Computed values

Calculations on Ti2MoAu [Fm-3m, #225] with r2SCAN meta-GGA yield a unit cell volume of 255.8 Å³ and a number of formula units Z of 4. With r2SCAN meta-GGA, we obtain for Cs2Sb [Pnma, #62] a cell volume (24 atoms) of 1190 Å³ and a volume per atom of 49.57 Å³. With SevenNet-l3i5 (machine-learned potential), we obtain for LaAlY2O6 [P3m1, #156] a unit cell volume of 133.7 Å³, a number of atoms in the cell of 10 and a volume per atom of 13.37 Å³. With r2SCAN+rVV10, we obtain for LiPdBr6 [C2/m] a unit cell volume (16 atoms) of 524.5 Å³. With PBEsol+D3(BJ), we obtain for Hg2SbBr [P3m1, #156] a volume of the unit cell of 115.5 Å³ and a number of atoms in the cell of 4. Calculations on Ru6SiP3 [P21/m, #11] with r2SCAN meta-GGA yield a unit-cell volume (20 atoms) of 275.2 Å³ and a volume per atom of 13.76 Å³. With r2SCAN meta-GGA, we obtain for tungsten(VI) oxide [P2, #3] a unit cell volume (24 atoms) of 343.2 Å³. Calculations on Hf2ZrSe3Te3 [Cm] with r2SCAN+rVV10 yield a unit-cell volume (18 atoms) of 509.1 Å³. Calculations on Ta3MoN2 [P4mm, #99] with r2SCAN meta-GGA yield a volume of the conventional unit cell of 76.26 Å³, a number of formula units Z of 1 and a volume per atom of 12.71 Å³. With r2SCAN+rVV10, we obtain for antimony(III) telluride [P-3m1, #164] a conventional cell volume (5 atoms) of 166.9 Å³ and a volume per atom of 33.38 Å³. Calculations on MgLi4P2 [P42/mnm, #136] with r2SCAN meta-GGA yield a cell volume (14 atoms) of 208.0 Å³. With vdW-DF-cx, we obtain for NbSCl [P-3m1, #164] a volume of the conventional unit cell of 115.0 Å³, a number of formula units Z of 2 and a volume per atom of 19.16 Å³. Calculations on Be3(BO3)(CO3)(OH) [P1] with HSE06 hybrid DFT yield a unit cell volume of 115.7 Å³ and a number of atoms in the cell of 13. Calculations on ScMg2Ni [Pmmm, #47] with r2SCAN meta-GGA yield a unit cell volume of 312.6 Å³ and a number of formula units Z of 4. With r2SCAN+rVV10, we obtain for BaTm2ZnO5 [Pnma] a unit cell volume (36 atoms) of 472.7 Å³ and a volume per atom of 13.13 Å³. Calculations on In2NP [P3m1] with PET-OMAD-S (machine-learned potential) yield a conventional cell volume (Z = 1) of 80.74 Å³. With PET-OMAD-S (machine-learned potential), we obtain for SnGe3HfSiN8 [Pm] a volume of the unit cell of 186.1 Å³ and a number of formula units Z of 1. With r2SCAN+rVV10, we obtain for Cu2ZnSiTe2Se2 [P1, #1] a unit-cell volume of 187.3 Å³, a number of atoms in the cell of 8 and a volume per atom of 23.41 Å³. Calculations on Ni2InSb [Immm, #71] with DFT (PBEsol) (remark: doubtful) yield a cell volume V (Z = 2) of 127.2 Å³. With MACE-MPA-0 (machine-learned potential), we obtain for zinc blende gallium antimonide [F-43m, #216] a unit cell volume of 238.7 Å³, a number of atoms in the cell of 8 and a volume per atom of 29.84 Å³. With optB86b-vdW, we obtain for MgCdCl2 [P63/mmc] a unit cell volume of 220.2 Å³ and a number of formula units Z of 2. Calculations on AuHg3Br [R-3m] with r2SCAN+rVV10 yield a unit cell volume (hexagonal axes, 15 atoms) of 416.2 Å³. Calculations on CdZnS2 [R3m, #160] with DFT (PBEsol) yield a unit cell volume (hexagonal axes) of 263.5 Å³, a number of formula units Z of 3 and a volume per atom of 21.96 Å³. Calculations on In2Sb2SeTe5 [Cm] with DFT (PBEsol) yield a unit-cell volume (20 atoms) of 595.3 Å³. With r2SCAN meta-GGA, we obtain for Ag2SbTe [P-6m2] a unit-cell volume of 98.06 Å³, a number of atoms in the cell of 4 and a volume per atom of 24.52 Å³. Calculations on Zr2CN [R-3m, #166] with rSCAN yield a unit-cell volume (hexagonal axes, 24 atoms) of 301.2 Å³ and a volume per atom of 12.55 Å³. With SevenNet-l3i5 (machine-learned potential), we obtain for Rb2ZnSnTe4 [I-42m] a cell volume V (Z = 2) of 594.7 Å³. Calculations on Zr2SnSe6 [C2/m, #12] with BEEF-vdW yield a unit cell volume (Z = 2) of 526.8 Å³. With DFT (PBEsol), we obtain for Cd2HgO3 [Imm2] a volume of the unit cell (12 atoms) of 201.3 Å³. With DFT (PBE), we obtain for Na3OCl [Pm-3m, #221] a volume of the unit cell (Z = 1) of 93.38 Å³ and a volume per atom of 18.68 Å³. With r2SCAN+rVV10+SOC, we obtain for GeF4 [I-43m] a unit cell volume of 146.4 Å³ and a number of formula units Z of 2. Calculations on Sr2Mg2ZnCu3Si4 [Cm] with vdW-DF3-opt1 yield a unit-cell volume (Z = 2) of 437.6 Å³ and a volume per atom of 18.23 Å³.